DFT results

Q: What does MACE-MPA-0 (machine-learned potential) give for Cu4PtNi2Al in R-3m, No. 166?
A: The conventional cell volume (hexagonal axes, Z = 3) is 297.6 Å³.

Q: What does DFT-r2SCAN give for Ti2Ge3Si in Amm2, No. 38?
A: The conventional cell volume is 187.2 Å³, the number of formula units Z is 2 and the volume per atom is 15.60 Å³.

Q: What does DFT (LDA) give for Mg3Pd4Al in I4/mmm, No. 139?
A: The conventional cell volume (16 atoms) is 234.6 Å³.

Q: What does DFT-r2SCAN give for Al3Ge in Cmcm, No. 63?
A: The conventional cell volume is 1429 Å³ and the number of atoms in the cell is 80.

Q: What does DFT-r2SCAN give for TiAlC in P4/nmm, No. 129?
A: The conventional cell volume (Z = 2) is 73.01 Å³.

Q: What does r2SCAN+rVV10 give for HgTl3Bi in Cmmm?
A: The conventional cell volume (20 atoms) is 581.2 Å³ and the volume per atom is 29.06 Å³.

Q: What does DFT-r2SCAN give for ScTi2Mn in C2/m, No. 12?
A: The conventional cell volume (Z = 24) is 1673 Å³.

Q: What does LAK give for BaIn2 in Fd-3m, No. 227?
A: The conventional cell volume (Z = 8) is 800.9 Å³.

Task: estimate the MACE-MPA-0 (machine-learned potential) result for Zn2HfSiO6 in R3, No. 146.
Answer: conventional cell volume (hexagonal axes) 317.0 Å³ and number of atoms in the cell 30

Q: What does DFT-r2SCAN give for α-stannous sulfide in Pnma, No. 62?
A: The conventional cell volume is 204.7 Å³ and the number of atoms in the cell is 8.

Q: What does r2SCAN+rVV10 give for BiInSn2S5 in Cmc21, No. 36?
A: The conventional cell volume (Z = 4) is 896.8 Å³ and the volume per atom is 24.91 Å³.

Q: What does DFT-r2SCAN give for MoZn12 in Im-3, No. 204?
A: The conventional cell volume is 394.7 Å³ and the number of atoms in the cell is 26.

Task: estimate the EAM (force field) result for B11 ZrAg in P4/nmm, No. 129 (remark: doubtful: it relaxed to a cell whose proportions differ from the given one's by over 8%).
Answer: conventional cell volume 81.42 Å³ and number of formula units Z 2

Task: estimate the DFT-PBE result for CoAl4 in R-3m, No. 166.
Answer: conventional cell volume (hexagonal axes, 15 atoms) 222.2 Å³

Task: estimate the r2SCAN+rVV10 result for Ba2InO3Cl in P4/nmm.
Answer: conventional cell volume 266.4 Å³ and number of formula units Z 2

Task: estimate the DFT-r2SCAN result for ThOs2Ge2 in I4/mmm, No. 139.
Answer: conventional cell volume (Z = 2) 183.9 Å³ and volume per atom 18.39 Å³

Q: What does DFT-r2SCAN give for ZrCu2Ga in P63/mmc?
A: The conventional cell volume is 121.0 Å³ and the number of atoms in the cell is 8.

Task: estimate the DFT-PBEsol result for CsLiMoS4 in F-43m, No. 216.
Answer: conventional cell volume 1106 Å³, number of formula units Z 4 and volume per atom 39.51 Å³

Q: What does r2SCAN+rVV10 give for Pa3Bi in I4/mmm?
A: The conventional cell volume (8 atoms) is 199.5 Å³ and the volume per atom is 24.94 Å³.

Task: estimate the DFT-HSE06 result for ScCuSTe in C2/m, No. 12.
Answer: conventional cell volume (Z = 4) 356.4 Å³

Task: estimate the DFT (LDA) result for ordered Cd0.5Zn0.5S in P-6m2, No. 187.
Answer: conventional cell volume 186.1 Å³, number of atoms in the cell 8 and volume per atom 23.26 Å³

Q: What does DFT-r2SCAN give for Nb4CN3 in P4/mmm, No. 123?
A: The conventional cell volume is 86.91 Å³ and the number of atoms in the cell is 8.

Task: estimate the SevenNet-l3i5+D3(BJ) (machine-learned potential) result for SrSiSO6 in P312, No. 149.
Answer: conventional cell volume (Z = 1) 100.0 Å³

Task: estimate the DFT-PBEsol result for Sc3Ni2Zn in P4/mmm.
Answer: conventional cell volume 96.71 Å³, number of formula units Z 1 and volume per atom 16.12 Å³

Q: What does DFT-r2SCAN give for Zr2TiNi4Si4 in Imm2?
A: The conventional cell volume (Z = 2) is 301.2 Å³ and the volume per atom is 13.69 Å³.

Q: What does PBE+D2 give for CuI in P-3m1?
A: The conventional cell volume is 102.4 Å³, the number of atoms in the cell is 4 and the volume per atom is 25.59 Å³.

Task: estimate the PBE+D3(BJ) result for MgCd3S4 in Amm2, No. 38.
Answer: conventional cell volume 388.0 Å³ and number of formula units Z 2

Task: estimate the DFT-PBEsol result for In2Al3PAs4 in I-4m2, No. 119.
Answer: conventional cell volume 485.3 Å³ and number of atoms in the cell 20

Task: estimate the MS-PBEl result for tungsten hemicarbide in I4/mcm, No. 140.
Answer: conventional cell volume 142.4 Å³ and number of atoms in the cell 12

Q: What does DFT-PBE give for L10 TiGa in P4/mmm, No. 123?
A: The conventional cell volume is 31.62 Å³, the number of atoms in the cell is 2 and the volume per atom is 15.81 Å³.

Task: estimate the CHGNet 0.3.0 (machine-learned potential) result for ZrSnO4 in Pmn21.
Answer: conventional cell volume 156.0 Å³, number of atoms in the cell 12 and volume per atom 13.00 Å³

Task: estimate the rSCAN result for RbKF2 in P4/mmm, No. 123.
Answer: conventional cell volume 81.77 Å³ and number of formula units Z 1